Computed values

At the r2SCAN level, TiGaAl2 (P4/mmm) shows a unit-cell volume of 61.16 Å³, a number of formula units Z of 1 and a volume per atom of 15.29 Å³. According to PET-MAD-S 1.6 (machine-learned potential), Rb2NbCl6 (Fm-3m) has a conventional cell volume of 1026 Å³, a number of formula units Z of 4 and a volume per atom of 28.49 Å³. At the r2SCAN+rVV10 level, tin sesquioxide (Sn2O3) (#148) shows a unit-cell volume (hexagonal axes) of 504.9 Å³ and a number of formula units Z of 6. According to r2SCAN, Pb3Gd (#221) has a unit-cell volume (Z = 1) of 115.2 Å³.